DFT results

r²SCAN+U+rVV10 shifted to the HSE06 gap run on UTiCl6 in C2/m finished: computed absorption onset relative to the band gap = 0.00 eV, photon energy at which the direct absorption coefficient reaches 10 μm⁻¹ = 0.96 eV, coefficient of direct absorption for 589 nm light = 0.42 per μm, theoretical maximum power conversion efficiency of a 0.5 μm thick solar cell from direct absorption = 26.0 %
r²SCAN shifted to the HSE06 gap run on Y3IrO7 in P2_1/m finished: computed absorption onset relative to the band gap = 0.03 eV, photon energy at which the direct absorption coefficient reaches 10 μm⁻¹ = 1.83 eV, coefficient of direct absorption for 589 nm light = 8.1 per μm, theoretical maximum power conversion efficiency of a 0.5 μm thick solar cell from direct absorption = 26.6 %
r²SCAN shifted to the HSE06 gap + SOC run on YBi2O4At in P4/mmm finished: computed absorption onset relative to the band gap = 0.07 eV, photon energy at which the direct absorption coefficient reaches 10 μm⁻¹ = 2.31 eV, coefficient of direct absorption for 589 nm light = 7.9 per μm, theoretical maximum power conversion efficiency of a 0.5 μm thick solar cell from direct absorption = 21.4 %
r²SCAN shifted to the HSE06 gap run on La3Ta2O2N5 in I4/mmm finished: computed absorption onset relative to the band gap = 0.15 eV, photon energy at which the direct absorption coefficient reaches 10 μm⁻¹ = 2.63 eV, coefficient of direct absorption for 589 nm light = 7.0 per μm, theoretical maximum power conversion efficiency of a 0.5 μm thick solar cell from direct absorption = 28.6 %
r²SCAN shifted to the HSE06 gap run on Li2CeNdO2Te2 in P4mm (remark: 4f levels left out) finished: computed absorption onset relative to the band gap = 0.20 eV, photon energy at which the direct absorption coefficient reaches 10 μm⁻¹ = 5.13 eV, coefficient of direct absorption for 589 nm light = 0.00 per μm, theoretical maximum power conversion efficiency of a 0.5 μm thick solar cell from direct absorption = 3.9 %
r²SCAN+rVV10 shifted to the HSE06 gap run on CsICl3 in I4/mmm finished: computed absorption onset relative to the band gap = 0.00 eV, photon energy at which the direct absorption coefficient reaches 10 μm⁻¹ = 2.37 eV, coefficient of direct absorption for 589 nm light = 0.00 per μm, theoretical maximum power conversion efficiency of a 0.5 μm thick solar cell from direct absorption = 15.0 %
r²SCAN+rVV10 shifted to the HSE06 gap run on K3Tl2US6 in P-1 finished: computed absorption onset relative to the band gap = 0.05 eV, photon energy at which the direct absorption coefficient reaches 10 μm⁻¹ = 0.97 eV, coefficient of direct absorption for 589 nm light = 14 per μm, theoretical maximum power conversion efficiency of a 0.5 μm thick solar cell from direct absorption = 22.4 %
r²SCAN shifted to the HSE06 gap run on Cu2GeO3 in Cc finished: computed absorption onset relative to the band gap = 0.16 eV, photon energy at which the direct absorption coefficient reaches 10 μm⁻¹ = 3.07 eV, coefficient of direct absorption for 589 nm light = 4.9 per μm, theoretical maximum power conversion efficiency of a 0.5 μm thick solar cell from direct absorption = 24.9 %
r²SCAN shifted to the HSE06 gap run on Sr2BiAlO6 in P2_1/c finished: computed absorption onset relative to the band gap = 0.50 eV, photon energy at which the direct absorption coefficient reaches 10 μm⁻¹ = 3.06 eV, coefficient of direct absorption for 589 nm light = 0.00 per μm, theoretical maximum power conversion efficiency of a 0.5 μm thick solar cell from direct absorption = 5.2 %
r²SCAN+rVV10 shifted to the HSE06 gap run on Fr2Rb2CdSb2 in R-3m finished: computed absorption onset relative to the band gap = 0.77 eV, photon energy at which the direct absorption coefficient reaches 10 μm⁻¹ = 2.24 eV
r²SCAN+rVV10 shifted to the HSE06 gap run on K2BaCdAs2 in Pmc2_1 finished: computed absorption onset relative to the band gap = 0.14 eV, photon energy at which the direct absorption coefficient reaches 10 μm⁻¹ = 2.08 eV, coefficient of direct absorption for 589 nm light = 11 per μm, theoretical maximum power conversion efficiency of a 0.5 μm thick solar cell from direct absorption = 22.2 %
r²SCAN+rVV10 shifted to the HSE06 gap run on RbMgNpTe3 in Cmcm finished: computed absorption onset relative to the band gap = 0.19 eV, theoretical maximum power conversion efficiency of a 0.5 μm thick solar cell from direct absorption = 22.0 %
r²SCAN+rVV10 shifted to the HSE06 gap run on Fr2AmBr4 in I4/mmm finished: computed absorption onset relative to the band gap = 0.20 eV, photon energy at which the direct absorption coefficient reaches 10 μm⁻¹ = 2.97 eV, coefficient of direct absorption for 589 nm light = 3.3 per μm, theoretical maximum power conversion efficiency of a 0.5 μm thick solar cell from direct absorption = 20.4 %
r²SCAN+U+rVV10 shifted to the HSE06 gap run on CrF5 in C2/c finished: computed absorption onset relative to the band gap = 0.16 eV, photon energy at which the direct absorption coefficient reaches 10 μm⁻¹ = 2.66 eV, coefficient of direct absorption for 589 nm light = 0.00 per μm, theoretical maximum power conversion efficiency of a 0.5 μm thick solar cell from direct absorption = 8.6 %
r²SCAN shifted to the HSE06 gap run on NaBiS2 in R-3m finished: computed absorption onset relative to the band gap = 0.44 eV, photon energy at which the direct absorption coefficient reaches 10 μm⁻¹ = 2.97 eV, coefficient of direct absorption for 589 nm light = 0.00 per μm, theoretical maximum power conversion efficiency of a 0.5 μm thick solar cell from direct absorption = 11.0 %
r²SCAN shifted to the HSE06 gap + SOC run on NaPb2BiBr8 in P2/m finished: computed absorption onset relative to the band gap = 0.23 eV, photon energy at which the direct absorption coefficient reaches 10 μm⁻¹ = 2.69 eV, coefficient of direct absorption for 589 nm light = 0.00 per μm, theoretical maximum power conversion efficiency of a 0.5 μm thick solar cell from direct absorption = 11.8 %